Computed values

According to GGA-PBEsol, tetragonal WNi5Al4 (space group P4/mmm, #123) has a conventional cell volume (10 atoms) of 119.2 Å³. At the r²SCAN+SOC level, tetragonal Ta2WCu (space group P4/mmm, #123) shows a conventional cell volume of 63.75 Å³ and a number of formula units Z of 1. At the r²SCAN level, tetragonal lithium tetrafluoroaluminate (space group I-4m2, #119) shows a conventional cell volume of 131.6 Å³ and a number of atoms in the cell of 12. At the WC level, rhombohedral CdInSbSe (space group R3m, #160) shows a conventional cell volume (hexagonal axes) of 383.0 Å³ and a number of atoms in the cell of 12. According to r²SCAN+U, monoclinic iron aluminate (space group Pm, #6) has a conventional cell volume (Z = 4) of 271.0 Å³. At the GGA-PBEsol level, orthorhombic PbTe2 (space group Pnnm, #58) shows a conventional cell volume of 227.3 Å³ and a number of formula units Z of 2. According to r²SCAN, tetragonal LaBi2O4Cl (space group P4/mmm, #123) has a conventional cell volume of 143.1 Å³, a number of atoms in the cell of 8 and a volume per atom of 17.89 Å³. According to SevenNet-0+D3(BJ) (machine-learned potential), α-rhodium(III) oxide has a conventional cell volume (hexagonal axes, 30 atoms) of 325.0 Å³. According to PET-OMAD-S (machine-learned potential), trigonal Ga2NP (space group P3m1, #156) has a conventional cell volume of 61.97 Å³, a number of atoms in the cell of 4 and a volume per atom of 15.49 Å³. At the r²SCAN level, Lu2PdZnO6 (space group R-3) shows a conventional cell volume (hexagonal axes) of 350.5 Å³ and a number of formula units Z of 3. At the GGA-PBEsol level, hexagonal LiO (space group P63/mmc) shows a conventional cell volume (8 atoms) of 63.97 Å³ and a volume per atom of 7.996 Å³. According to GGA-PBEsol, orthorhombic Mg5Zn (space group Amm2, #38) has a conventional cell volume of 248.5 Å³ and a number of formula units Z of 2. At the r²SCAN level, monoclinic Sc4FeSb (space group C2/c, #15) shows a conventional cell volume (24 atoms) of 527.0 Å³. According to r²SCAN, cubic Fe3Ni (space group Fm-3m, #225) has a conventional cell volume of 185.6 Å³ and a number of formula units Z of 4. According to MACE-MPA-0+D3(BJ) (machine-learned potential), BaBi2O4 (space group C2/m) has a conventional cell volume (Z = 4) of 549.1 Å³. At the r²SCAN level, tetragonal Na2HI (space group P4/mmm, #123) shows a conventional cell volume of 109.5 Å³ and a number of atoms in the cell of 4. According to MACE-MPA-0 (machine-learned potential), tetragonal Bi2FeAlO6 (space group I4/m, #87) has a conventional cell volume (Z = 2) of 234.7 Å³ and a volume per atom of 11.73 Å³. At the r²SCAN level, cubic SnNi3S4 (space group P-43m, #215) shows a conventional cell volume of 138.6 Å³ and a number of atoms in the cell of 8. According to GGA-PBEsol, AuS (space group Fm-3m) has a conventional cell volume of 138.6 Å³ and a number of atoms in the cell of 8. According to CHGNet 0.3.0 (machine-learned potential), cubic MnTi2O4 has a conventional cell volume (56 atoms) of 646.2 Å³ and a volume per atom of 11.54 Å³. According to r²SCAN, triclinic Nb2I2Br5Cl (space group P1, #1) has a conventional cell volume of 329.1 Å³, a number of formula units Z of 1 and a volume per atom of 32.91 Å³. According to r²SCAN, cubic perovskite thallium manganese chloride (space group Pm-3m, #221) has a conventional cell volume of 125.2 Å³ and a number of formula units Z of 1. At the r²SCAN level, orthorhombic Ni2RhIr (space group Pmm2, #25) shows a conventional cell volume (Z = 1) of 49.68 Å³. According to M06-SX, CuSn2 (space group Fm-3m) has a conventional cell volume of 265.0 Å³ and a number of formula units Z of 4. At the GGA-PBEsol level, triclinic ordered NaIn0.5Al0.5Se0.5S1.5 (space group P1, #1) shows a conventional cell volume (8 atoms) of 199.7 Å³ and a volume per atom of 24.96 Å³. At the r²SCAN level, hexagonal iron germanide (space group P63/mmc, #194) shows a conventional cell volume of 522.4 Å³ and a number of formula units Z of 18. At the r²SCAN level, Y2Ni2Al (space group Immm) shows a conventional cell volume of 186.8 Å³ and a number of formula units Z of 2. According to r²SCAN+rVV10, rhombohedral Bi2Mn4Se7 (space group R3m, #160) has a conventional cell volume (hexagonal axes) of 903.2 Å³ and a number of atoms in the cell of 39. At the AM05 level, rhombohedral lanthanum gallate (space group R-3c, #167) shows a conventional cell volume (hexagonal axes, 30 atoms) of 351.7 Å³. At the MACE-MPA-0 (machine-learned potential) level, rhombohedral InAlS3 (space group R3c, #161) shows a conventional cell volume (hexagonal axes) of 595.3 Å³ and a number of atoms in the cell of 30. According to GGA-PBEsol, Ga2AlAs3 (space group I-4m2) has a conventional cell volume of 273.2 Å³ and a number of formula units Z of 2. According to r²SCAN+rVV10, cubic ScFe (space group Pm-3m, #221) has a conventional cell volume (Z = 1) of 33.63 Å³ and a volume per atom of 16.82 Å³.